HSE run on Ag₃O₂(CO₃)₂ in #14 finished: calculated band gap = 0.93 eV
r²SCAN+D4 run on ordered AgIn₀.₅Ga₀.₅Se₂ in #164 finished: formation enthalpy = -0.36 eV per atom